Calculated properties

r2SCAN with HSE06 band edges gives carbon replacing oxygen in TiBaO₃ (#20) (direct coordinates 0.0 0.16 0.92, Wyckoff symbol 8c) a unpaired electrons (charge +4) of 0.00, a unpaired electrons (charge +2) of 0.00, a unpaired electrons (charge +1) of 1, a unpaired electrons (charge 0) of 0.00 and a unpaired electrons (charge -2) of 0.00.